Task: estimate the r²SCAN+U result for MnIn2O4 (Fd-3m).
Answer: bulk elastic modulus 149 GPa

Task: estimate the HISS result for Ag$_{2}$GeTe$_{3}$ (Imm2, no. 44).
Answer: calculated VBM–CBM gap 0.00 eV
As measured, Ag2GeTe3 (phase not stated) has a band gap of 0.25 eV (electrical).

Task: estimate the r²SCANh result for Na$_{4}$CuCl$_{5}$ (C2/m, no. 12).
Answer: calculated direct gap E$_{g}$^dir 4.60 eV, crystal density 2.46 g/cm3 and decomposition energy (negative if stable) 17 meV/atom

Task: estimate the r²SCAN+rVV10 result for lanthanum iodide (LaI$_{3}$) (Cmcm, no. 63).
Answer: distance to the convex hull 0.0 meV/atom, cohesion energy 3.92 eV per atom, crystal density 5.52 g/cm3 and formation energy per atom including spin-orbit coupling -1.756 eV per atom
In experiments on it, the cohesive energy is 3.67 eV per atom (heats of formation), the density is 5.6 g/cm³ (orthorhombic, 298 K) and the formation enthalpy is -668.9 kJ/mol, or -1.733 eV/atom (298 K).

Q: What does r²SCAN+rVV10 give for R-3m PtCoO2(0001) on Cmc21 Al4CO4(110) (remark: this method failed a lab check: work of separation)?
A: The separation work is 2.64 J/m².

Task: estimate the r²SCAN+rVV10 result for In$_{28.6}$W$_{7.1}$O$_{64.3}$ glass (remark: a learned potential made the glass).
Answer: mass per unit volume 6.841 g/cm3, Young's modulus 85.933 GPa, mean coordination of the cations 5.567, mean bond length 2.098 Å and energy of formation from the elements -1.915 eV per atom

Q: What does r2SCAN meta-GGA give for TbNiIn$_{2}$ (Cmcm, no. 63)?
A: The √⟨u_a²⟩ of In at 298 K is 0.088 Å, the rms vibrational amplitude of In in the b direction at 298 K is 0.089 Å and the u$_{rms}$,∥c(In, 298 K) is 0.079 Å.

Q: What does r2SCAN meta-GGA give for W$_{3}$B$_{2}$ glass (remark: a learned potential made the glass; not converged)?
A: The Seebeck coefficient at room temperature is 2.0 μV/K.

Q: What does r2SCAN meta-GGA give for BaLa4Ti4O15 (P-3c1)?
A: The m$_{h}$* (ab plane) is 4.2 m_e and the hole mass parallel to the c-axis is 1.8 m_e.

Q: What does r2SCAN meta-GGA give for TaIrCuGa (F-43m)?
A: The calculated VBM–CBM gap is 0.55 eV.

Q: What does PBEsol + SOC give for Zr$_{5}$GeSb$_{3}$ (P6$_{3}$/mcm, no. 193)?
A: The electron-phonon coupling strength is 0.37, the relative contribution of the three lowest phonon branches to λ is 7 %, the superconducting transition temperature is 0.17 K, the anisotropic superconducting transition temperature is 0.22 K, the T$_{c}$^McMillan is 0.19 K and the superconducting transition temperature from the Allen–Dynes formula is 0.19 K.

Task: estimate the r2SCAN meta-GGA result for ZrTaAg$_{8}$ (C2/m, no. 12).
Answer: average DOS within approximately ±0.2 eV of the Fermi level 0.426 states/eV per atom, G$_{VRH}$ 35.42 GPa, E$_{VRH}$ 96.65 GPa, ν$_{H}$ 0.364, polycrystalline longitudinal sound velocity 3.942 km s⁻¹ and polycrystalline transverse sound velocity 1.821 km s⁻¹

Task: estimate the r²SCAN with HSE06 band edges result for a Hf monovacancy in HfSnO$_{4}$ (Cmmm, no. 65).
Answer: emission FWHM at room temperature for electron capture in charge state -3 0.66 eV

Task: estimate the r2SCAN meta-GGA result for MgNb$_{3}$N$_{4}$ (Cmmm, no. 65).
Answer: transport spin polarisation P$_{t}$ (negative for minority spin) 0.00 %, minimum plasma frequency over all directions 4.59 eV, ħω_p (largest principal component) 6.86 eV, ρ$_{0λ}$ 11.1 10⁻¹⁶ Ω m², ρλ along the best axis 7.5 10⁻¹⁶ Ω m² and product of bulk resistivity and mean free path along the least favourable axis 15.3 10⁻¹⁶ Ω m²

Task: estimate the r2SCAN meta-GGA result for TaCrSi (P-62m).
Answer: volume-normalized absorption cross section of a small nanosphere in water (400–700 nm) 9.2 μm²/μm³ and volume-normalized absorption cross section of a small nanosphere in water (700–1350 nm) 2.5 μm²/μm³

Q: What does r²SCAN + SOC give for Cs$_{2}$TlPaF$_{8}$ (I-4m2, no. 119)?
A: The spin splitting ΔE$_{VB}$ is 9 meV and the spin splitting of the conduction band is 25 meV.